Simulation summary

formula; symmetry; system; theory; result
CdI2-type SnSe2; -; at a temperature of 600 K; r²SCAN+rVV10; "median group velocity of heat-carrying phonons along the direction of highest thermal conductivity 2.0 km/s; median heat-carrier lifetime in the most thermally conductive direction 4.9 ps"
trigonal CoS2O6F2; P-3; at a temperature of 300 K; r²SCAN+U+rVV10; "median group velocity of heat-carrying phonons along the direction of highest thermal conductivity 2.0 km/s; median heat-carrier lifetime in the most thermally conductive direction 4.3 ps"
monoclinic TaLaO4; -; at a temperature of 300 K; DFT-r2SCAN; "v_median of heat carriers along the axis of smallest κ 1.4 km/s; median lifetime of heat-carrying phonons along the direction of lowest thermal conductivity 3.8 ps"
ilmenite NaSbO3; R-3; at 600 K; DFT-r2SCAN; "v_median of heat carriers along the axis of smallest κ 2.0 km/s; median lifetime of heat-carrying phonons along the direction of lowest thermal conductivity 6.3 ps"
rhombohedral AgBaB9O15; R3c; at a temperature of 300 K; DFT-r2SCAN; median group velocity of heat-carrying phonons 2.8 km/s
hexagonal AgSm3SiS7; P6_3; at a temperature of 300 K; DFT-r2SCAN; "median group velocity of heat-carrying phonons along the direction of highest thermal conductivity 1.8 km/s; median heat-carrier lifetime in the most thermally conductive direction 9.8 ps"
rhombohedral GeAs; R3m; at a temperature of 600 K; r²SCAN+rVV10; "median group velocity of heat-carrying phonons along the direction of highest thermal conductivity 2.0 km/s; median heat-carrier lifetime in the most thermally conductive direction 24 ps"
CuAlP2Se6; R3; at 300 K; r²SCAN+rVV10; "median group velocity of heat-carrying phonons along the direction of highest thermal conductivity 1.6 km/s; median heat-carrier lifetime in the most thermally conductive direction 13 ps"
W2O3(PO4)2; Pnma; at 300 K; DFT-r2SCAN; "v_median of heat carriers along the axis of smallest κ 1.8 km/s; median lifetime of heat-carrying phonons along the direction of lowest thermal conductivity 30 ps"
FeB2O4; P-1; at 600 K; r²SCAN+U; "v_median of heat carriers along the axis of smallest κ 2.6 km/s; median lifetime of heat-carrying phonons along the direction of lowest thermal conductivity 3.1 ps"
Tl2CaO2; R-3m; at 300 K; r²SCAN+rVV10; "median group velocity of heat-carrying phonons along the direction of highest thermal conductivity 1.6 km/s; median heat-carrier lifetime in the most thermally conductive direction 7.3 ps"